wurtzite AlN, Hf_i diffusion, q = +2 by RPA+ on HSE06's orbitals (remark: this method missed its lab check) → migration energy barrier E_m within the (0 0 1) plane 2.30 eV
Y2Pd5In (I4mm) by DFT (r2SCAN) → L* (CIELAB colour) 76, CIELAB a* 1, CIELAB b* -1, CIELAB chroma C* 1
calcite-type AlBO3 by an optimally tuned hybrid (PBE-based) → calculated lowest direct band gap minus fundamental band gap from the optimally tuned hybrid 0.11 eV, tuned percentage of short-range HF exchange 35.0 %, Wannier spread Ω of the orbital used for tuning 0.81 Å²
FrRb2Au3Sb2 (R-3m) by r2SCAN+rVV10 → electric field gradient V_zz at Sb 0.106 ×10²¹ V/m², (V_xx − V_yy)/V_zz at the Sb site 0.00, absolute value of the nuclear quadrupole coupling constant of antimony 1.39 MHz, maximum antimony nuclear quadrupole resonance (NQR) frequency 0.418 MHz
TaS3 (C2/m), neutral Vac_S defect, Wyckoff 4i, x = 0.45, y = 0, z = 0.59, sulfur-rich growth by r2SCAN+rVV10 → energy of formation with atoms fixed at their unrelaxed positions 1.60 eV, ΔM_tot 0.0 μ_B
zircon-type YPO4, N_O defect, Δμ at the growth limit of lowest defect ΔH_f by r2SCAN with HSE06 band edges → formation energy in the 0 charge state with the Fermi level at the valence band maximum 2.21 eV, formation energy in the -1 charge state with the Fermi level at the valence band maximum 5.07 eV
Sc4Au2TlCd (P4/mmm), superlattice period 2 + 2 by DFT (r2SCAN) → electronic DOS in a window of about ±0.4 eV centered on the Fermi energy 0.769 states/eV per atom
Ca2YPt7P3 (I-4m2) by DFT (r2SCAN) → real part ε_1 of the complex permittivity for 633 nm light 0.57, optical dielectric constant (imaginary part, 633 nm) 20
CrPd2Pt (P4/mmm) by DFT (r2SCAN) → optical reflectivity R at 450 nm 58 %, optical reflectivity R at 550 nm 57 %, optical reflectivity R at 633 nm 67 %, optical reflectivity R at 650 nm 69 %
Nd2Co15Ga2 (R-3m) by DFT (r2SCAN) → elastic tensor component C11 248 GPa, elastic tensor component C12 120 GPa, elastic tensor component C13 93.9 GPa, elastic tensor component C33 262 GPa, elastic tensor component C44 35.8 GPa, elastic tensor component C14 -9.5 GPa
AuHg2AlSe4 (I-42m) by PBEsol+D3(BJ) (remark: doubtful: it includes the strain energy of another functional's geometry) → ΔE_f -0.25 eV atom⁻¹
ordered Hf0.5Ti0.5O2 (P2/c) by DFT (r2SCAN) → Hf 5d PDOS per atom integrated over occupied states 1.6, centroid of the occupied Hf 5d PDOS (E_VBM = 0) -3.40 eV, Ti 3d PDOS per atom integrated over occupied states 1.9, centroid of the occupied Ti 3d PDOS (E_VBM = 0) -3.15 eV, O 2p PDOS per atom integrated over occupied states 4.9, centroid of the occupied O 2p PDOS (E_VBM = 0) -2.39 eV
EuGa (C2/m) by DFT (r2SCAN) → electric field gradient V_zz at Ga 2.57 ×10²¹ V/m², (V_xx − V_yy)/V_zz at the Ga site 0.04, absolute value of the nuclear quadrupole coupling constant of gallium 10.6 MHz, maximum gallium nuclear quadrupole resonance (NQR) frequency 5.32 MHz
Ti8MoWIr6 (I4/mmm) by DFT-PBEsol → electronic DOS in a window of about ±0.4 eV centered on the Fermi energy 0.885 states/eV per atom
MgZnSeS (R3m), p-type conduction by HSE06 with spin–orbit coupling → maximum power factor per unit relaxation time (PF/τ) at 300 K 5.6 ×10¹⁰ W/(m K² s), maximum power factor per unit relaxation time (PF/τ) at 600 K 17 ×10¹⁰ W/(m K² s), maximum power factor per unit relaxation time (PF/τ) at 900 K 33 ×10¹⁰ W/(m K² s)
SnGe3O8 (Immm) by DFT (r2SCAN) → modulus of rigidity 125 GPa, Young's modulus of elasticity 319 GPa